r²SCAN run on Na4Mn3PaSe8 (sodium manganese protactinium selenide) (space group No. 166) finished: energy above the hull (EAH) = 17 meV atom⁻¹, cohesive energy of the solid = 3.78 eV atom⁻¹, total DOS at the Fermi energy = 0.20 per eV per atom, unrenormalised electronic heat capacity coefficient = 7.7 mJ/(mol K²), density = 5.02 g cm⁻³, heat of formation with spin-orbit effects included = -1.252 eV atom⁻¹
r²SCAN run on SrMg2CrH8 (strontium magnesium chromium hydride) (space group No. 164) finished: energy above the hull (EAH) = 37 meV atom⁻¹, cohesive energy of the solid = 2.58 eV atom⁻¹, total DOS at the Fermi energy = 0.14 per eV per atom, unrenormalised electronic heat capacity coefficient = 4.0 mJ/(mol K²), density = 2.67 g cm⁻³
r²SCAN run on V2PdN (vanadium palladium nitride) (space group No. 160) finished: energy above the hull (EAH) = 77 meV atom⁻¹, cohesive energy of the solid = 5.35 eV atom⁻¹, total DOS at the Fermi energy = 0.58 per eV per atom, unrenormalised electronic heat capacity coefficient = 5.48 mJ/(mol K²), density = 8.03 g cm⁻³
r²SCAN run on Ag-In-Sn compound Ag5InSn (space group No. 15) finished: energy above the hull (EAH) = 42 meV atom⁻¹, cohesive energy of the solid = 2.85 eV atom⁻¹, total DOS at the Fermi energy = 0.27 per eV per atom, unrenormalised electronic heat capacity coefficient = 4.41 mJ/(mol K²), density = 9.54 g cm⁻³, heat of formation with spin-orbit effects included = 0.008 eV atom⁻¹
r²SCAN run on Fe2P3S (space group No. 6) finished: energy above the hull (EAH) = 44 meV atom⁻¹, cohesive energy of the solid = 4.16 eV atom⁻¹, total DOS at the Fermi energy = 0.18 per eV per atom, unrenormalised electronic heat capacity coefficient = 2.58 mJ/(mol K²), density = 5.03 g cm⁻³
r²SCAN run on WPt12Al3 (space group P4/mmm) finished: energy above the hull (EAH) = 19 meV atom⁻¹, cohesive energy of the solid = 6.04 eV atom⁻¹, total DOS at the Fermi energy = 0.49 per eV per atom, unrenormalised electronic heat capacity coefficient = 18.2 mJ/(mol K²), density = 18.14 g cm⁻³, heat of formation with spin-orbit effects included = -0.583 eV atom⁻¹
r²SCAN run on Co-Rh-Ir compound CoRh9Ir2 (space group No. 123) finished: energy above the hull (EAH) = 22 meV atom⁻¹, cohesive energy of the solid = 5.66 eV atom⁻¹, total DOS at the Fermi energy = 0.99 per eV per atom, unrenormalised electronic heat capacity coefficient = 28.0 mJ/(mol K²), density = 13.9 g cm⁻³, heat of formation with spin-orbit effects included = -0.003 eV atom⁻¹
r²SCAN run on GaOsO4 (gallium osmium oxide) (space group No. 109) finished: energy above the hull (EAH) = 4 meV atom⁻¹, cohesive energy of the solid = 5.22 eV atom⁻¹, total DOS at the Fermi energy = 0.03 per eV per atom, unrenormalised electronic heat capacity coefficient = 0.42 mJ/(mol K²), density = 8.61 g cm⁻³, heat of formation with spin-orbit effects included = -1.502 eV atom⁻¹
r²SCAN run on Y-Mn-Ga compound Y2MnGa8 (space group No. 123) finished: energy above the hull (EAH) = 47 meV atom⁻¹, cohesive energy of the solid = 3.55 eV atom⁻¹, total DOS at the Fermi energy = 0.32 per eV per atom, unrenormalised electronic heat capacity coefficient = 8.2 mJ/(mol K²), density = 6.46 g cm⁻³
r²SCAN run on Ag-Au-In compound Ag3Au8In2 (space group No. 65) finished: energy above the hull (EAH) = 52 meV atom⁻¹, cohesive energy of the solid = 3.22 eV atom⁻¹, total DOS at the Fermi energy = 0.29 per eV per atom, unrenormalised electronic heat capacity coefficient = 9.0 mJ/(mol K²), density = 13.57 g cm⁻³, heat of formation with spin-orbit effects included = -0.084 eV atom⁻¹
r²SCAN run on V2Pd8As (vanadium palladium arsenide) (space group No. 71) finished: energy above the hull (EAH) = 58 meV atom⁻¹, cohesive energy of the solid = 4.35 eV atom⁻¹, total DOS at the Fermi energy = 0.61 per eV per atom, unrenormalised electronic heat capacity coefficient = 15.8 mJ/(mol K²), density = 10.18 g cm⁻³
r²SCAN run on Ca-Mg-Ga compound CaMg9Ga3 (space group No. 12) finished: energy above the hull (EAH) = 44 meV atom⁻¹, cohesive energy of the solid = 2.13 eV atom⁻¹, total DOS at the Fermi energy = 0.42 per eV per atom, unrenormalised electronic heat capacity coefficient = 13.0 mJ/(mol K²), density = 2.76 g cm⁻³
r²SCAN run on LaMn4Al8 (space group I4/mmm) finished: energy above the hull (EAH) = 17 meV atom⁻¹, cohesive energy of the solid = 3.85 eV atom⁻¹, total DOS at the Fermi energy = 0.34 per eV per atom, unrenormalised electronic heat capacity coefficient = 10.5 mJ/(mol K²), density = 4.54 g cm⁻³
r²SCAN run on YMnC2 (yttrium manganese carbide) (space group No. 38) finished: energy above the hull (EAH) = 0.0 meV atom⁻¹, cohesive energy of the solid = 6.00 eV atom⁻¹, total DOS at the Fermi energy = 0.30 per eV per atom, unrenormalised electronic heat capacity coefficient = 2.80 mJ/(mol K²), density = 5.45 g cm⁻³
r2SCAN+rVV10 run on Sr2LaSnSe5 (strontium lanthanum tin selenide) (space group No. 36) finished: energy above the hull (EAH) = 100 meV atom⁻¹, cohesive energy of the solid = 4.54 eV atom⁻¹, total DOS at the Fermi energy = 0.23 per eV per atom, unrenormalised electronic heat capacity coefficient = 4.86 mJ/(mol K²), density = 5.27 g cm⁻³, heat of formation with spin-orbit effects included = -1.754 eV atom⁻¹
r²SCAN run on Ir-Pd-Pt compound IrPd8Pt2 (space group No. 12) finished: energy above the hull (EAH) = 58 meV atom⁻¹, cohesive energy of the solid = 4.62 eV atom⁻¹, total DOS at the Fermi energy = 1.35 per eV per atom, unrenormalised electronic heat capacity coefficient = 35.0 mJ/(mol K²), density = 14.51 g cm⁻³, heat of formation with spin-orbit effects included = 0.026 eV atom⁻¹
r²SCAN run on BaPd2F11 (space group I4/mcm) finished: energy above the hull (EAH) = 40 meV atom⁻¹, cohesive energy of the solid = 3.37 eV atom⁻¹, total DOS at the Fermi energy = 0.74 per eV per atom, unrenormalised electronic heat capacity coefficient = 24.5 mJ/(mol K²), density = 4.00 g cm⁻³
r²SCAN run on Sc7Sb2Te2 (space group Imm2) finished: energy above the hull (EAH) = 69 meV atom⁻¹, cohesive energy of the solid = 4.36 eV atom⁻¹, total DOS at the Fermi energy = 0.69 per eV per atom, unrenormalised electronic heat capacity coefficient = 17.8 mJ/(mol K²), density = 5.14 g cm⁻³, heat of formation with spin-orbit effects included = -0.915 eV atom⁻¹
r²SCAN run on Ti-Zn-Ga compound Ti3Zn2Ga (space group No. 65) finished: energy above the hull (EAH) = 12 meV atom⁻¹, cohesive energy of the solid = 3.67 eV atom⁻¹, total DOS at the Fermi energy = 0.43 per eV per atom, unrenormalised electronic heat capacity coefficient = 6.12 mJ/(mol K²), density = 6.16 g cm⁻³
r²SCAN run on La4O2Se3 (space group No. 12) finished: energy above the hull (EAH) = 85 meV atom⁻¹, cohesive energy of the solid = 6.03 eV atom⁻¹, total DOS at the Fermi energy = 0.36 per eV per atom, unrenormalised electronic heat capacity coefficient = 7.65 mJ/(mol K²), density = 6.34 g cm⁻³
r²SCAN run on SrPdAu2Ge (strontium palladium gold germanide) (space group No. 44) finished: energy above the hull (EAH) = 62 meV atom⁻¹, cohesive energy of the solid = 3.91 eV atom⁻¹, total DOS at the Fermi energy = 0.40 per eV per atom, unrenormalised electronic heat capacity coefficient = 4.75 mJ/(mol K²), density = 10.43 g cm⁻³, heat of formation with spin-orbit effects included = -0.594 eV atom⁻¹
r²SCAN run on Sr-Zn-Ga compound Sr3ZnGa3 (space group No. 12) finished: energy above the hull (EAH) = 33 meV atom⁻¹, cohesive energy of the solid = 2.63 eV atom⁻¹, total DOS at the Fermi energy = 0.64 per eV per atom, unrenormalised electronic heat capacity coefficient = 10.57 mJ/(mol K²), density = 4.60 g cm⁻³
r²SCAN run on Sr-Pt compound Sr7Pt3 (space group No. 62) finished: energy above the hull (EAH) = 0.0 meV atom⁻¹, cohesive energy of the solid = 3.62 eV atom⁻¹, total DOS at the Fermi energy = 0.48 per eV per atom, unrenormalised electronic heat capacity coefficient = 11.2 mJ/(mol K²), density = 5.71 g cm⁻³, heat of formation with spin-orbit effects included = -0.626 eV atom⁻¹
r²SCAN run on Ag2GeAsSe4 (space group No. 1) finished: energy above the hull (EAH) = 82 meV atom⁻¹, cohesive energy of the solid = 2.96 eV atom⁻¹, total DOS at the Fermi energy = 0.50 per eV per atom, unrenormalised electronic heat capacity coefficient = 9.44 mJ/(mol K²), density = 6.23 g cm⁻³
r²SCAN run on MnCo5Zn6 (space group Immm) finished: energy above the hull (EAH) = 48 meV atom⁻¹, cohesive energy of the solid = 3.02 eV atom⁻¹, total DOS at the Fermi energy = 0.41 per eV per atom, unrenormalised electronic heat capacity coefficient = 11.5 mJ/(mol K²), density = 8.29 g cm⁻³
r²SCAN run on Er3Co2Ge4 (erbium cobalt germanide) (space group No. 12) finished: energy above the hull (EAH) = 5 meV atom⁻¹, total DOS at the Fermi energy = 0.46 per eV per atom, unrenormalised electronic heat capacity coefficient = 9.81 mJ/(mol K²), density = 9.23 g cm⁻³, total moment (4f moments not included) = 0.00 μB per formula unit
r2SCAN+rVV10 run on LaGaI (lanthanum gallium iodide) (space group No. 164) finished: energy above the hull (EAH) = 0.0 meV atom⁻¹, cohesive energy of the solid = 4.21 eV atom⁻¹, total DOS at the Fermi energy = 0.14 per eV per atom, unrenormalised electronic heat capacity coefficient = 0.99 mJ/(mol K²), density = 5.76 g cm⁻³, heat of formation with spin-orbit effects included = -1.301 eV atom⁻¹
r²SCAN run on V-Au-Ga compound V6AuGa (space group No. 200) finished: energy above the hull (EAH) = 16 meV atom⁻¹, cohesive energy of the solid = 4.47 eV atom⁻¹, total DOS at the Fermi energy = 1.13 per eV per atom, unrenormalised electronic heat capacity coefficient = 21.36 mJ/(mol K²), density = 8.36 g cm⁻³, heat of formation with spin-orbit effects included = -0.204 eV atom⁻¹
r²SCAN run on FeCoNiPt (space group Pmmm) finished: energy above the hull (EAH) = 5 meV atom⁻¹, cohesive energy of the solid = 5.15 eV atom⁻¹, total DOS at the Fermi energy = 0.50 per eV per atom, unrenormalised electronic heat capacity coefficient = 4.68 mJ/(mol K²), density = 12.43 g cm⁻³, heat of formation with spin-orbit effects included = -0.218 eV atom⁻¹
r²SCAN run on Zr-Cr compound ZrCr2 (space group No. 141) finished: energy above the hull (EAH) = 119 meV atom⁻¹, cohesive energy of the solid = 4.10 eV atom⁻¹, total DOS at the Fermi energy = 0.76 per eV per atom, unrenormalised electronic heat capacity coefficient = 5.37 mJ/(mol K²), density = 6.47 g cm⁻³ [experiment: ZrCr2 (phase not stated): density 6.8 g/cm³]
r²SCAN run on cubic perovskite RuSrO3 finished: energy above the hull (EAH) = 26 meV atom⁻¹, cohesive energy of the solid = 5.35 eV atom⁻¹, total DOS at the Fermi energy = 0.23 per eV per atom, unrenormalised electronic heat capacity coefficient = 2.75 mJ/(mol K²), density = 6.43 g cm⁻³ [experiment: RuSrO3 (Pnma): Sommerfeld coefficient 33 mJ/(mol K²); RuSrO3 (orthorhombic, Pnma): density 6.484 g/cm³]
r²SCAN run on CaMnCuC (calcium manganese copper carbide) (space group No. 129) finished: energy above the hull (EAH) = 152 meV atom⁻¹, cohesive energy of the solid = 4.24 eV atom⁻¹, total DOS at the Fermi energy = 0.35 per eV per atom, unrenormalised electronic heat capacity coefficient = 3.28 mJ/(mol K²), density = 4.79 g cm⁻³